Simulation summary

crystal, symmetry, theory, remark, result
Zn₂BO₄H, No. 4, r2SCAN+rVV10, -, magnetic moment 0.00 μB/formula unit
L21 InAu₂La, -, PBE, -, net moment 0.00 μB/formula unit
Fe2Zn2OSe3, C222, HISS, -, total spin moment per formula unit 0.00 μB
SrThF4, I4/mcm, r2SCAN, -, total magnetic moment per formula unit 0.00 μB
nickel iron titanium oxide NiFeTi₂O₆, No. 2, r2SCAN+U, -, magnetic moment per formula unit 0.00 μB
delafossite CuEuO₂, -, r2SCAN+U, -, total spin moment 6.0 μB per formula unit
GeBrF₅, No. 15, r2SCAN+rVV10, -, total moment μ_tot 0.00 μB per formula unit
yttrium manganese indium oxide YMnInO₅, No. 12, r2SCAN+U, the magnetic order is undecided, total spin moment 3.00 μB/formula unit
magnesium iron oxide Mg₅Fe₆O₁₁, No. 5, r2SCAN+U, -, total moment μ_tot 0.00 μB per formula unit
GdSn₃ intermetallic, No. 123, LDA, -, total spin moment 0.00 μB per formula unit
HfPdAu₂ intermetallic, No. 139, r2SCAN, -, net magnetic moment 0.00 μB/formula unit
cadmium indium zirconium sulfide CdIn₂ZrS₆, No. 141, r2SCAN+rVV10, -, magnetic moment 0.00 μB/formula unit
TiF4, P1, r2SCAN+U+rVV10, -, net magnetic moment 0.00 μB/formula unit
barium gallium uranium oxide Ba₂GaUO₆, No. 225, r2SCAN+U, -, total magnetic moment per formula unit 0.00 μB
hafnium tungsten silicide HfWSi, No. 189, rev-vdW-DF2, -, net magnetic moment per f.u. 0.00 μ_B
indium selenide In₄Se₅, No. 5, r2SCAN+rVV10, -, total magnetic moment 0.00 μB per formula unit
CeZn₅ intermetallic, No. 191, r2SCAN, other calculations of this phase find no net moment, total magnetic moment 1.04 μB per formula unit
PuCo₂ intermetallic, No. 227, PBEsol, doubtful, magnetic moment 3.25 μB/formula unit
AlLuO₃ perovskite, -, HSEsol, -, net magnetic moment 0.00 μB/formula unit
PtPdNi6, Pmm2, r2SCAN, another spin order may be lower, total spin moment per formula unit 5.37 μB
Fe₂AgSbTe₄, No. 121, LDA, not the ground state, total magnetic moment 6.59 μB per formula unit
zirconium arsenide Zr₄As₃, No. 220, r2SCAN, -, magnetic moment 0.00 μB per formula unit
SrFe₂Ga₉ intermetallic, No. 191, r2SCAN, -, total magnetic moment 0.00 μB/formula unit
indium gallium selenide InGa₂Se₃, No. 15, r2SCAN+rVV10, -, magnetic moment 0.00 μB per formula unit
cobalt chromium gallium oxide Co₂CrGaO₆, No. 146, WC, another spin order may be lower, magnetic moment 3.0 μB/formula unit
calcium magnesium copper arsenide Ca₂MgCu₃As₃, No. 194, r2SCAN+rVV10, -, net magnetic moment per f.u. 0.00 μ_B
Ta₄SeS, No. 129, rev-vdW-DF2, -, magnetic moment per formula unit 0.00 μB
ErAuCu₄ intermetallic, No. 216, PBEsol, other calculations of this phase find no net moment, total magnetic moment 2.48 μB/formula unit
cobalt nitride Co₈N, No. 225, LDA, -, net moment per formula unit 10.94 μB
HfTiAu2, C2/m, LDA, another spin order may be lower, total spin moment per formula unit 1.18 μB
MnSb₂N₄H₈S₄, No. 15, r2SCAN+rVV10, -, magnetic moment 0.00 μB/formula unit
potassium tantalum niobium oxide K₂TaNbO₆, No. 160, PBEsol, -, magnetic moment 0.00 μB per formula unit